First-principles data

## MnCoS₂ (P4̄m2)
rev-vdW-DF2 results
volume of the unit cell (Z = 1): 64.21 Å³

## Cd₄HgSe₂Te₃ (Imm2)
GGA-PBEsol results
volume of the unit cell: 636.0 Å³
number of atoms in the cell: 20
volume per atom: 31.80 Å³

## Cs₂HgGeTe₄ (I4̄2m)
HSEsol results
volume of the unit cell (16 atoms): 598.4 Å³

## Ca₂Nb₂SnGe (Cmcm)
PET-MAD-S 1.6 (machine-learned potential) results
volume of the unit cell: 566.4 Å³
number of atoms in the cell: 24
volume per atom: 23.60 Å³

## Cu₂ZnPbS₄ (I4̄)
GGA-PBEsol results
volume of the unit cell: 322.7 Å³
number of formula units Z: 2

## NaMoGeP₃ (P3m1)
r2SCAN+rVV10 results
volume of the unit cell: 112.1 Å³
number of formula units Z: 1

## Tl₆Cd₂BiSb (Pm)
HSE results
volume of the unit cell: 293.7 Å³
number of formula units Z: 1
volume per atom: 29.37 Å³

## fcc metallic rhodium
MEAM (force field) results
volume of the unit cell (4 atoms): 54.87 Å³

## FeRh2Ge (I4/mmm)
r²SCAN results
volume of the unit cell: 107.8 Å³
number of formula units Z: 2

## AuRuF₇ (P1̄)
r2SCAN+rVV10 results
volume of the unit cell (Z = 1): 118.2 Å³

## Ga₂S₂Te (I4₁md)
vdW-DF3-opt1 results
volume of the unit cell (Z = 4): 503.8 Å³

## cubic germanium(II) sulfide (Fm3̄m)
PET-OMat-S (machine-learned potential) results
volume of the unit cell: 160.8 Å³
number of formula units Z: 4

## Tl6SCl4 (P4/mnc)
r2SCAN+rVV10 results
volume of the unit cell: 632.9 Å³
number of atoms in the cell: 22
volume per atom: 28.77 Å³

## AgHg2Xe2I5 (Cm)
r2SCAN+D4 results
volume of the unit cell (40 atoms): 1842 Å³
volume per atom: 46.06 Å³

## Gd₃CuO₆ (P1̄)
r²SCAN results
volume of the unit cell: 133.6 Å³
number of atoms in the cell: 10

## trihafnium tetranitride (I4̄3d)
GGA-PBE results
volume of the unit cell (28 atoms): 440.6 Å³

## EuZnOSe (P6₃mc)
r²SCAN results
volume of the unit cell (8 atoms): 161.0 Å³

## LiInTeSe (Cc)
r2SCAN+rVV10 results
volume of the unit cell: 465.6 Å³
number of formula units Z: 4
volume per atom: 29.10 Å³

## Cu₇Al (Fm3̄m)
r²SCAN results
volume of the unit cell: 376.6 Å³
number of formula units Z: 4

## θ-aluminium oxide
rigid-ion Morse (force field) results
volume of the unit cell: 178.7 Å³
number of atoms in the cell: 20

## LiVTc₂O₆ (R3)
r2SCAN+U results
volume of the unit cell (hexagonal axes): 309.9 Å³
number of formula units Z: 3

## B2 MnZn (Pm-3m)
GGA-PBE results
volume of the unit cell: 27.69 Å³
number of atoms in the cell: 2

## ScZrAl₆ (Fm3̄m)
r²SCAN results
volume of the unit cell (32 atoms): 544.6 Å³

## PdRu₃Ge₄ (Pm)
GGA-PBEsol results
volume of the unit cell (8 atoms): 118.1 Å³